Computed values

| compound | space group | system | theory | calculated band gap Eg [eV] |
|---|---|---|---|---|
| BeZn4Se5 | I-4 | - | HSE06 | 2.82 |
| La0.125Y0.875VO3 | Pnma | random mixed crystal | HSE06 | 2.36 |
| Ga2B2P3Sb | R3m | in the Al2B2P3Sb lattice | HSE06 | 1.23 |
| RuSn2 | I4/mcm | - | r2SCAN | 0.00 |